DFT results

formula & symmetry & method & volume of the conventional unit cell [Å³] & number of formula units Z \\
\hline
Sc2Zr3Si4 & P21/c & PBE & 333.5 & 2 \\